Simulation summary

Task: estimate the GGA-PBEsol result for MgRh2Zn [Fm-3m].
Answer: phonon-limited resistivity at 300 K 6.6 μΩ cm

Q: What does r2SCAN meta-GGA give for LiNiSb2 [P-3m1]?
A: The phonon-limited resistivity at 300 K is 14.3 μΩ cm.